PBEsol+DMFT gives a MnAl2Ge(001) slab (space group #63) (7.9-Å-thick slab) a largest paramagnetic-state d-shell local moment at long times of 0.732 μ_B, a largest unscreened (instantaneous) d-shell local moment of 2.040 μ_B and a quasiparticle mass renormalisation of 1.952.